DFT results

r2SCAN+rVV10 with HSE06 band edges gives a vanadium interstitial in orthorhombic V<sub>2</sub>O<sub>5</sub> (vanadium(V) oxide) [Pnma, orthorhombic] (remark: further charges may be stable) a ZPL energy for electron capture by the +5 charge state of 1.80 eV, a relaxation energy for electron capture in charge state +5 of 0.42 eV, a peak photon energy emitted if electron capture by the +5 charge state is radiative of 1.38 eV and a spectral width of the emission at T = 300 K (e⁻ capture, initial q = +5) of 0.38 eV.
r2SCAN with HSE06 band edges predicts that antisite Bi on the Ba sublattice (BiBa) in monoclinic BaBi<sub>2</sub>B<sub>4</sub>O<sub>10</sub> [P2<sub>1</sub>/c, monoclinic] (remark: further charges may be stable) has a zero-phonon line for hole capture in charge state 0 of 2.83 eV, a Franck-Condon shift d<sub>FC</sub> for capture of a hole by a center of charge 0 of 1.33 eV, a mean phonon energy of the q → q + 1 hole-capture transition with q = 0 of 53 meV, a classical barrier height E<sub>b</sub> for nonradiative h⁺ capture at q = 0 of 0.43 eV, an emission peak energy for radiative hole capture in charge state 0 of 1.51 eV and a photoluminescence linewidth at 300 K for recombination of a valence-band hole with the defect in charge state 0 of 0.71 eV.
r2SCAN with HSE06 band edges predicts that an O interstitial (O<sub>i</sub>) in trigonal Na<sub>14</sub>Cd<sub>2</sub>O<sub>9</sub> (sodium cadmium oxide) [P-3, trigonal] has a ZPL energy for electron capture by the +1 charge state of 2.30 eV, a relaxation energy for electron capture in charge state +1 of 0.49 eV, an avg. phonon energy (e⁻ capture at q = +1) of 76 meV and a peak photon energy emitted if electron capture by the +1 charge state is radiative of 1.80 eV.
r2SCAN with HSE06 band edges gives a S monovacancy (v<sub>S</sub>) in sulvanite Cu<sub>3</sub>VS<sub>4</sub> [P-43m, cubic] (remark: further charges may be stable) a ZPL energy for electron capture by the +1 charge state of 1.11 eV, a relaxation energy for electron capture in charge state +1 of 0.22 eV, an avg. phonon energy (e⁻ capture at q = +1) of 18 meV, a Huang–Rhys factor S (lower bound, electron capture, q = +1) of 12.4, a classical energy barrier to non-radiative electron capture by the defect in charge state +1 of 0.89 eV and a peak photon energy emitted if electron capture by the +1 charge state is radiative of 0.89 eV.
r2SCAN with HSE06 band edges predicts that interstitial H in Ge5Si11 [P1] has a zero-phonon line for hole capture in charge state 0 of 0.76 eV, a Franck-Condon shift d<sub>FC</sub> for capture of a hole by a center of charge 0 of 0.03 eV, an emission peak energy for radiative hole capture in charge state 0 of 0.73 eV and a photoluminescence linewidth at 300 K for recombination of a valence-band hole with the defect in charge state 0 of 0.09 eV.
r2SCAN with HSE06 band edges predicts that O on F's site in Li2B6O9F2 [Cc] (site 4a at 0.27 0.36 0.15) has a ZPL energy for electron capture by the 0 charge state of 5.65 eV, a relaxation energy for electron capture in charge state 0 of 1.51 eV, an avg. phonon energy (e⁻ capture at q = 0) of 114 meV, a Huang–Rhys factor S (lower bound, electron capture, q = 0) of 13.2, a classical energy barrier to non-radiative electron capture by the defect in charge state 0 of 2.83 eV and a peak photon energy emitted if electron capture by the 0 charge state is radiative of 4.14 eV.
r2SCAN with HSE06 band edges gives a Se monovacancy (VSe) in orthorhombic PtGeSe [Pca2<sub>1</sub>, orthorhombic] a zero-phonon line for hole capture in charge state 0 of 0.52 eV, a Franck-Condon shift d<sub>FC</sub> for capture of a hole by a center of charge 0 of 0.13 eV, a mean phonon energy of the q → q + 1 hole-capture transition with q = 0 of 15 meV and an emission peak energy for radiative hole capture in charge state 0 of 0.40 eV.
r2SCAN with HSE06 band edges gives a N monovacancy (VN) in wurtzite-derived zinc silicon nitride (position 4a, x/a = 0.11, y/b = 0.15, z/c = 0.41) (remark: further charges may be stable) a zero-phonon line for hole capture in charge state 0 of 3.62 eV, a mean phonon energy of the q → q + 1 hole-capture transition with q = 0 of 58 meV and an emission peak energy for radiative hole capture in charge state 0 of 2.69 eV.
r2SCAN+rVV10 with HSE06 band edges gives a Cu interstitial (Cu<sub>i</sub>) in trigonal selenium a zero-phonon line for hole capture in charge state 0 of 0.81 eV, a Franck-Condon shift d<sub>FC</sub> for capture of a hole by a center of charge 0 of 0.53 eV, a mean phonon energy of the q → q + 1 hole-capture transition with q = 0 of 6 meV, a lower limit on the Huang–Rhys factor for hole capture by a center of charge 0 of 81.5 and a classical barrier height E<sub>b</sub> for nonradiative h⁺ capture at q = 0 of 0.04 eV.
r2SCAN with HSE06 band edges gives a Zn interstitial (Zn<sub>i</sub>) in monoclinic zinc metasilicate pyroxene (remark: further charges may be stable) a zero-phonon line for hole capture in charge state 0 of 4.39 eV, a Franck-Condon shift d<sub>FC</sub> for capture of a hole by a center of charge 0 of 1.75 eV, a mean phonon energy of the q → q + 1 hole-capture transition with q = 0 of 46 meV, a classical barrier height E<sub>b</sub> for nonradiative h⁺ capture at q = 0 of 1.00 eV, an emission peak energy for radiative hole capture in charge state 0 of 2.65 eV and a photoluminescence linewidth at 300 K for recombination of a valence-band hole with the defect in charge state 0 of 0.79 eV.
r2SCAN+rVV10 with HSE06 band edges predicts that a S monovacancy (VS) in triclinic Sb<sub>16</sub>Se<sub>21</sub>S<sub>3</sub> [P-1, triclinic] (lattice site 2i, frac. coords [0.12, 0.81, 0.3]) (remark: further charges may be stable) has a ZPL energy for electron capture by the +1 charge state of 0.89 eV, a relaxation energy for electron capture in charge state +1 of 0.54 eV, an avg. phonon energy (e⁻ capture at q = +1) of 12 meV, a Huang–Rhys factor S (lower bound, electron capture, q = +1) of 43.6 and a classical energy barrier to non-radiative electron capture by the defect in charge state +1 of 0.06 eV.
r2SCAN+rVV10 with HSE06 band edges gives a Ti interstitial (Ti<sub>i</sub>) in 2H-tungsten diselenide (remark: further charges may be stable) a zero-phonon line for hole capture in charge state +1 of 0.88 eV, a Franck-Condon shift d<sub>FC</sub> for capture of a hole by a center of charge +1 of 0.06 eV, an emission peak energy for radiative hole capture in charge state +1 of 0.82 eV and a photoluminescence linewidth at 300 K for recombination of a valence-band hole with the defect in charge state +1 of 0.13 eV.
r2SCAN with HSE06 band edges predicts that F on the O site (FO) in tetragonal Sc<sub>2</sub>TeO<sub>6</sub> (scandium tellurate) [P4<sub>2</sub>/mnm, tetragonal] (4f site at (0.29, 0.29, 0)) has a zero-phonon line for hole capture in charge state -1 of 2.73 eV, a Franck-Condon shift d<sub>FC</sub> for capture of a hole by a center of charge -1 of 1.08 eV, a mean phonon energy of the q → q + 1 hole-capture transition with q = -1 of 72 meV, a lower limit on the Huang–Rhys factor for hole capture by a center of charge -1 of 15.0, a classical barrier height E<sub>b</sub> for nonradiative h⁺ capture at q = -1 of 0.63 eV and an emission peak energy for radiative hole capture in charge state -1 of 1.65 eV.
r2SCAN with HSE06 band edges predicts that a Be interstitial (Be<sub>i</sub>) in wurtzite beryllium oxide (remark: further charges may be stable) has a zero-phonon line for hole capture in charge state +1 of 6.43 eV, a Franck-Condon shift d<sub>FC</sub> for capture of a hole by a center of charge +1 of 2.24 eV, a mean phonon energy of the q → q + 1 hole-capture transition with q = +1 of 103 meV, a lower limit on the Huang–Rhys factor for hole capture by a center of charge +1 of 21.7, a classical barrier height E<sub>b</sub> for nonradiative h⁺ capture at q = +1 of 1.96 eV and an emission peak energy for radiative hole capture in charge state +1 of 4.19 eV.
r2SCAN with HSE06 band edges gives Nb on the Hf site (NbHf) in monoclinic Sr<sub>3</sub>CaHf<sub>4</sub>O<sub>12</sub> (strontium calcium hafnium oxide) [Pm, monoclinic] (2c position, (x, y, z) = (0.49, 0.25, 0.97)) (remark: further charges may be stable) a zero-phonon line for hole capture in charge state 0 of 4.41 eV, a Franck-Condon shift d<sub>FC</sub> for capture of a hole by a center of charge 0 of 1.01 eV, a mean phonon energy of the q → q + 1 hole-capture transition with q = 0 of 82 meV, a lower limit on the Huang–Rhys factor for hole capture by a center of charge 0 of 12.3, a classical barrier height E<sub>b</sub> for nonradiative h⁺ capture at q = 0 of 2.84 eV and an emission peak energy for radiative hole capture in charge state 0 of 3.40 eV.
r2SCAN with HSE06 band edges gives a Ge monovacancy (VGe) in olivine-type Mg<sub>2</sub>GeSe<sub>4</sub> (remark: further charges may be stable) a zero-phonon line for hole capture in charge state 0 of 1.28 eV.